Computed values

According to r2SCAN+U, Ra₂TiTaO₆ (space group I4/mmm) has a total spin moment of 0.00 μB/formula unit.
At the PBE0 level, Heusler Ni₂VSn (remark: in its own antiferromagnetic order) shows a total spin moment of 0.00 μB/formula unit.
At the r2SCAN+SOC level, MgVRh₂ (space group Fm3̄m) (remark: other calculations of this phase find no net moment) shows a total spin moment of 0.95 μB/formula unit.
At the r2SCAN meta-GGA level, K₂Fe₂O₃F₂ (space group C2/m) shows a total spin moment of 0.00 μB/formula unit.
According to r2SCAN meta-GGA, Hf₃Os₂GaBi (space group I4/mmm) has a total spin moment of 0.00 μB/formula unit.
According to r2SCAN meta-GGA, SrMnOS (space group P6₃mc) has a total spin moment of 0.00 μB/formula unit.
According to r2SCAN meta-GGA, Na₂LiSb (space group P6₃/mmc) has a total spin moment of 0.00 μB/formula unit.
According to DFT (PBE), RhPS (space group R3) has a total spin moment of 0.00 μB/formula unit.
According to r2SCAN meta-GGA, CrPt (space group P63/mmc) has a total spin moment of 0.00 μB/formula unit.
According to DFT (PBEsol), FeCoAl₂ (space group P4/mmm) has a total spin moment of 0.42 μB/formula unit.
At the r2SCAN+rVV10 level, AlSi₂P (space group R3m) shows a total spin moment of 0.00 μB/formula unit.
According to r2SCAN meta-GGA, Ti3InO (space group Pm-3m) (remark: the magnetic order is undecided) has a total spin moment of 3.1 μB/formula unit.
At the r2SCAN meta-GGA level, In₂SbSe (space group P4/mmm) shows a total spin moment of 0.00 μB/formula unit.
At the r2SCAN meta-GGA level, Ga3O4 (space group P21/c) shows a total spin moment of 0.00 μB/formula unit.
At the r2SCAN meta-GGA level, TlAgP₂Se₆ (space group P3̄1c) shows a total spin moment of 0.00 μB/formula unit.
According to r2SCAN meta-GGA, K₅In₇ (space group P4/mmm) (remark: the magnetic order is undecided) has a total spin moment of 0.84 μB/formula unit.